Simulation summary

* BaGdCuSe₃ [Cmcm]: r2SCAN+rVV10 K0 52 GPa